crystal, space group, system, theory, net magnetic moment [μB per atom]
Ni4Zn3B2, C2/m, -, r²SCAN, 0.00
monoclinic magnesium manganese oxide Mg3MnO4, C2/m, +1.5% uniaxial deformation along [001], LDA+U, 0.00